Computed values

r²SCAN+rVV10 shifted to the HSE06 gap predicts that C4H6BF4LiO2 [#19] has a refractive index along the a axis at 589 nm of 1.45, a real part of the refractive index for E ∥ b at 589 nm of 1.52 and a real part of the refractive index for E ∥ c at 589 nm of 1.43.